DFT results

| Formula | Space group | Case | Theory | Remark | Result |
|---|---|---|---|---|---|
| MnIrP | P6̄2m | - | r2SCAN | - | formation energy -0.59 eV per atom |
| GaHfTe | P4/nmm | - | r2SCAN | - | imaginary dielectric function ε2 (interband only) at 0.5 eV 19; imaginary dielectric function ε2 (interband only) at 0.75 eV 24; imaginary dielectric function ε2 (interband only) at 1 eV 20; imaginary dielectric function ε2 (interband only) at 1.25 eV 15; imaginary dielectric function ε2 (interband only) at 1.5 eV 12; imaginary dielectric function ε2 (interband only) at 2 eV 8.5 |
| Fr₂CuCr₄O₁₄·2H₂O | P1̄ | - | r2SCAN+U | - | calculated VBM–CBM gap 2.45 eV |
| Cs₂(OH)F | P2₁/m | - | r2SCAN | - | electron effective mass at 2° from the a axis 0.40 m_0; electron effective mass me* at 2° from the (001) normal 0.45 m_0; b-axis electron effective mass 0.46 m_0 |
| Ba₂AuGa₇ | P4mm | - | r2SCAN | - | C11 92.2 GPa; C12 34.3 GPa; C13 43.2 GPa; C33 93.9 GPa; C44 36.4 GPa; C66 33.9 GPa |
| Mg₂V₄CN | P3̄m1 | - | HSE06 | - | lowest optical phonon frequency at Γ (imaginary shown as negative) 75.00 cm⁻¹ |
| orthorhombic ScGe(001)/rhombohedral AlF₃(011̄2) | - | - | r2SCAN+rVV10 | - | shortest nearest-neighbor distance across the interface 2.01 Å; dipole potential step across the interface -1.43 eV |
| Ca₅In₄Ge | P4/mmm | - | r2SCAN | - | mean Bader atomic volume of calcium 15.3 Å³; mean Bader atomic volume of indium 40.2 Å³; mean Bader atomic volume of germanium 36.3 Å³ |
| PtPd2Cd | P4/mmm | - | PET-MAD-S 1.6 (machine-learned potential) | - | C44 66.27 GPa; isotropic Poisson ratio (VRH) 0.384; isotropic aggregate VP 3.908 km s⁻¹; transverse acoustic velocity vT in polycrystalline form 1.695 km s⁻¹; ΘD (elastic) 226.7 K |
| Na4Dy3ErSe8 | R-3m | - | r2SCAN+rVV10 | - | energy above the hull (EAH) 0.0 meV per atom; mass density 5.75 g/cm³ |
| YAuOS | P222₁ | - | r2SCAN | - | bulk-to-shear modulus ratio 3.93; longitudinal sound velocity 3.80 km s⁻¹; shear wave velocity 1.65 km s⁻¹; Debye velocity 1.87 km s⁻¹; Debye temp. 201 K; glass limit of κ_lat 0.52 W/(m K) |
| Ta in Ni at 900 K | - | - | r2SCAN | - | Gibbs energy of GB segregation -0.515 eV; E_seg at the most stable site -0.629 eV; volume change per solute atom 6.73 Å³ |
| CaCdMnF₆ | P4₂nm | - | r2SCAN+U | - | mh (∥ ab) 4.3 m_0 |
| LaMgNiSn₂ | P4/nmm | - | r2SCAN | - | C11 127 GPa; C12 34.9 GPa; C13 55.7 GPa; C33 110 GPa; C44 48.7 GPa; C66 39.6 GPa |
| melt-quenched amorphous 70.1HfO₂·29.9Ta₂O₅ | - | - | r2SCAN+rVV10 | a learned potential made the glass; this method failed its lab check; its conductivities tend to be low | harmonic Allen-Feldman heat conductivity at 300 K 0.797 W/(m K); 300 K thermal diffusivity 0.324 mm²/s |
| Na₄(O₂)₃ | Cc | - | r2SCAN | - | mean Bader atomic volume of sodium 8.0 Å³; mean Bader atomic volume of oxygen 14.3 Å³ |
| MgCu₂Au₈ | C2/m | - | r2SCAN | - | modulus of the copper nuclear quadrupole coupling e²Qq/h 3.90 MHz; maximum copper nuclear quadrupole resonance (NQR) frequency 1.95 MHz |
| Mg₄Ru | I4/m | - | r2SCAN | - | density of states at the Fermi energy 0.43 per eV per atom |
| GaBP₂ | P4̄m2 | under uniaxial strain of -1.6% in the [100] direction | PBEsol on HSE06 bands with spin–orbit coupling | doubtful | μe along the stress axis at 300 K 1078 cm²/(V s); p-type carrier mobility at 300 K (orientational average) 796.8 cm²/(V s); longitudinal hole mobility μh (along the stress, T = 300 K) 1527 cm²/(V s); mean transverse hole mobility μh (⊥ loading axis, T = 300 K) 431.8 cm²/(V s) |
| Ti3NbN4 | P63/mmc | spin-orbit: if heavy | phonons alone in r2SCAN, at 300 K | - | ρph(300 K) 51.12 uOhm cm; conduction-electron mean free path at 300 K calculated with r2SCAN plus any correction for spin-orbit interaction 2.4 nm |
| SnReTe₄ | C2/m | - | r2SCAN+rVV10 | - | total magnetic moment per atom 0.25 Bohr magnetons per atom |
| Fe₂CoNiGe₈ | Immm | - | HSE06 | doubtful: it includes the strain energy of another functional's geometry | formation energy 0.17 eV per atom |
| TaCo₃ (100) | I4/mmm | t_film = 7.2 Å | EAM (force field) | - | surface energy per unit area 2.20 J/m^2 |
| Mg3Ni2In4 | C2/m | - | r2SCAN | - | bulk modulus 53 GPa |